- MgCdZnO3 (Imm2): MACE-MPA-0 (machine-learned potential) unit cell volume (12 atoms) 164.5 Å³
- Rh3Cd (P63/mmc): HSE06 unit cell volume 119.1 Å³, number of atoms in the cell 8
- tetragonal Ba4Sr2ZrO8 (I4/mmm, #139): rigid-ion Morse (force field) unit cell volume 601.9 Å³, number of atoms in the cell 30, volume per atom 20.06 Å³
- LiNbO3-type MgTiO3: SevenNet-0 (machine-learned potential) unit cell volume (hexagonal axes) 316.6 Å³, number of atoms in the cell 30